Simulation summary

| crystal | space group | case | theory | result | lab value |
|---|---|---|---|---|---|
| triclinic BiMgO5As | P-1 | T = 600 K | DFT-r2SCAN | wavenumber below which vibrational modes carry 50% of the heat current 41 cm-1; wavenumber below which vibrational modes carry 90% of the heat current 209 cm-1 | - |
| CaMg2MoN4 | Pmn21 | - | DFT-r2SCAN | Fröhlich coupling constant α for electrons 2.34; polaron binding energy for electrons 184 meV; α_h 2.90; E_bind of the hole polaron 230 meV; mean polar LO phonon energy 76 meV | - |
| tetragonal Al4Ag4Ba | P42/nmc | - | DFT-r2SCAN | modulus of elasticity in shear 18.4 GPa; E-modulus 50.7 GPa; Poisson ratio 0.38; crystallographic density D_x 6.12 g cm⁻³; inverse volume compressibility 69.6 GPa; universal anisotropy index A^U 2.2 | - |
| BaAu2NbS4 | I222 | - | DFT-r2SCAN | crystallographic density D_x 5.94 g cm⁻³; energy relative to competing phases 143 meV/atom; cohesive energy (E_coh) 4.40 eV per atom | - |
| tetragonal AuRb5O2S | P4/mmm | - | r2SCAN+rVV10 shifted to the HSE06 gap | n(E ⊥ c) at 589 nm 1.78; c-axis refractive index at 589 nm 1.90 | - |
| monoclinic CuPS4 | C2/c | - | r2SCAN+rVV10 | DOS effective mass m_d* of the conduction band 4.1 m_0; effective density of states in the conduction band at 300 K 2.1e+20 cm^-3; spacing of the two lowest CBs 0.00 eV; effective hole mass 2.8 m_0; hole DOS mass m_dh 4.4 m_0; VB effective density of states at 300 K 2.3e+20 cm^-3 | - |
| tetragonal ZnLa5Te4 | I4/m | - | r2SCAN+rVV10 | plasma energy ħω_p 2.07 eV; rms band velocity at the Fermi level 3.39 ×10⁵ m/s; interconnect figure of merit ρλ 43.0 ×10⁻¹⁶ Ω m²; minimum plasma frequency 1.96 eV; plasma frequency along the direction where it is highest 2.13 eV; ρλ product along the best axis 40.4 ×10⁻¹⁶ Ω m² | - |
| NiAs | P-6m2 | - | DFT-r2SCAN | nearest-neighbour bond length d(Ni–As) 2.42 Å | - |
| cubic lanthanum hexaboride (100) | Pm-3m | terminated by a half layer of La, with B beneath | DFT-r2SCAN | work function 3.68 eV | work function 2.69 eV (single crystal, (100) face, 298 K, clean, bulk B/La = 6.09, field emission retarding potential) |
| Sc2TiGa9 | P4/mmm | - | DFT-r2SCAN | reflectivity (450 nm) 62 %; reflectivity (550 nm) 66 %; reflectivity (633 nm) 63 %; reflectivity (650 nm) 62 % | - |
| tetragonal TiW2B2 | P4/mbm | - | SevenNet-0 (machine-learned potential) | B_0 264 GPa | - |
| SrCaSn2O6 | Pmn21 | - | DFT-r2SCAN | theoretical spin-orbit-corrected direct band-gap energy 2.99 eV | - |
| tetragonal Rh2NpLi | P4/mmm | 237Np Mössbauer parameters | DFT-r2SCAN | Np isomer shift relative to NpAl2 -38 mm/s | - |
| La2SnS5 | Pbam | at 300 K | DFT-r2SCAN | median mean free path of heat-carrying phonons 14 nm; thermal-conductivity-weighted median phonon group velocity 2.3 km s⁻¹; median heat-carrier lifetime 5.6 ps | - |
| LaWO4F | C2/m | - | DFT-HSE06 | theoretical minimum direct band gap 6.07 eV; theoretical band gap in the presence of spin-orbit coupling 5.97 eV; theoretical spin-orbit-corrected direct band-gap energy 6.05 eV | - |
| triclinic SrMgCrP2O8 | P-1 | - | r2SCAN+U shifted to the HSE06 gap | long-wavelength limit of the optical refractive index n_∞ 1.67; clamped-ion dielectric permittivity ε(∞) 2.80; index of refraction n for 589 nm light 1.69; static electronic birefringence 0.019; double refraction for 589 nm light 0.021; Abbe number V_d 67 | - |